DFT results

Formula	Symmetry	Method	Result
AuCoY2	P4/mmm	r2SCAN	calculated energy band gap 0.00 eV
La2CaGeO6	R-3	N12	directional harmonic mean hole mass ⟨1/m_h*⟩⁻¹ 1.453 m_0
CdBeSe2	Pna2_1	MACE-MPA-0 (machine-learned potential)	average volume per atom 22.9 Å³ per atom
Pb2TiF8	C2/m	r2SCAN	E_form -3.10 eV atom⁻¹
CrErTeO6	P-31c	r²SCAN+U	Pugh ratio (K/G) 1.97; longitudinal speed of sound 6.47 km s⁻¹; S-wave velocity V_S 3.56 km s⁻¹; average sound speed v_avg 3.96 km s⁻¹; characteristic Debye temperature Θ 515 K; minimum lattice thermal conductivity κ_min 1.4 W/m-K
Ag2PtSc3	Cmmm	r2SCAN	free-carrier plasma frequency 4.32 eV; root-mean-square Fermi velocity 4.62 ×10⁵ m/s; product of electrical resistivity ρ and carrier mean free path λ 12.9 ×10⁻¹⁶ Ω m²; ħω_p,min 3.98 eV; highest plasma frequency ω_p in any direction 4.60 eV; product of bulk resistivity and mean free path (ρ_0λ) along the optimal axis 11.3 ×10⁻¹⁶ Ω m²
TiCuLa2S5	Cmc2_1	r2SCAN	average self-force constant of La 117 N/m; average self-force constant of Cu 83 N/m; average self-force constant of Ti 122 N/m; average self-force constant of S 116 N/m
Ir(001) on SrMoO4(112) (scheelite structure)	-	r²SCAN+rVV10 with HSE06 band edges	n-type SBH 1.64 eV